Calculated properties

tetragonal Ta₄W (No. 87)
functional: GGA-PBEsol
conventional cell volume (10 atoms): 172.2 Å³

trigonal GaSc₃Zn₂ (No. 164)
functional: HSE
conventional cell volume: 112.7 Å³
number of formula units Z: 1

tetragonal silver metaborate (AgBO₂) (No. 122)
functional: r²SCAN
conventional cell volume (Z = 4): 147.5 Å³
volume per atom: 9.219 Å³

rhombohedral B₄PSb₃ (No. 160)
functional: GGA-PBEsol
conventional cell volume (hexagonal axes, Z = 3): 389.3 Å³

Li2CoO3 (C2/m)
functional: r2SCAN+U
conventional cell volume: 190.8 Å³
number of formula units Z: 4
volume per atom: 7.950 Å³

orthorhombic PdS₄W (No. 74)
functional: PET-OMat-S (machine-learned potential)
conventional cell volume: 490.3 Å³
number of formula units Z: 4

Ag2BeGeS4 (I-4)
functional: r²SCAN
conventional cell volume: 316.6 Å³
number of atoms in the cell: 16

monoclinic Cd₃HfMg₃O₈ (No. 12)
functional: AM05
conventional cell volume: 374.5 Å³
number of formula units Z: 2

alpha-germanium monotelluride
functional: GGA-PBEsol
conventional cell volume (hexagonal axes, 6 atoms): 157.1 Å³

tetragonal B₂Ni₅Pd₁₀ (No. 87)
functional: r²SCAN
conventional cell volume: 444.4 Å³
number of atoms in the cell: 34

trigonal CGeSiSn (No. 156)
functional: AM05
conventional cell volume (Z = 1): 73.98 Å³

triclinic AsC₇S₈Y₁₆ (No. 2)
functional: HSE
conventional cell volume (32 atoms): 619.8 Å³

monoclinic Ge₃Mo₂Si (No. 5)
functional: GGA-PBEsol
conventional cell volume (12 atoms): 173.6 Å³
volume per atom: 14.47 Å³

MoO3 (Ama2)
functional: LDA+U
conventional cell volume (16 atoms): 236.5 Å³
volume per atom: 14.78 Å³

rhombohedral N₅VZr₄ (No. 166)
functional: PET-OMat-S (machine-learned potential)
conventional cell volume (hexagonal axes): 345.0 Å³
number of formula units Z: 3

orthorhombic MoPd₂ (No. 63)
functional: MACE-MPA-0 (machine-learned potential)
conventional cell volume: 185.1 Å³
number of formula units Z: 4
volume per atom: 15.42 Å³

tetragonal AgCl₂Na (No. 123)
functional: GGA-PBEsol
conventional cell volume: 83.41 Å³
number of atoms in the cell: 4
volume per atom: 20.85 Å³

LuNi₂ Laves phase
functional: PET-OMAD-S (machine-learned potential)
conventional cell volume (Z = 8): 340.4 Å³

perovskite potassium nickel trifluoride (No. 221)
functional: r²SCAN
conventional cell volume: 64.33 Å³
number of atoms in the cell: 5

trigonal O₆PbSSr (No. 149)
functional: DFT-LDA
conventional cell volume: 116.1 Å³
number of formula units Z: 1

rhombohedral BN₃Ti₄ (No. 166)
functional: GFN1-xTB (tight binding)
conventional cell volume (hexagonal axes, Z = 3): 231.4 Å³

ZnCr2ZrSe6 (Imma)
functional: r2SCAN+rVV10
conventional cell volume (80 atoms): 1780 Å³

orthorhombic Ba₂O₆PbTi (No. 38)
functional: GGA-PBE
conventional cell volume (Z = 2): 302.6 Å³

orthorhombic NbS₈Ti₂V (No. 47)
functional: GGA-PBEsol
conventional cell volume: 223.9 Å³
number of atoms in the cell: 12
volume per atom: 18.66 Å³